Computed values

Within PBEsol, InGa4Sb5 in R3m (+2.4% biaxial strain in the (0001) plane, other dimensions held) is found to have a theoretical electronic band gap of 0.00 eV. CsGdW2O8 in P-3m1 was studied in HSE06, where its theoretical electronic band gap equals 6.12 eV. CsNa2AgO2 in I4/mmm was studied in PBEsol, where its theoretical electronic band gap equals 1.91 eV. Ag5Au3Te4 in I41 was studied in HSE06, where its theoretical electronic band gap equals 0.66 eV.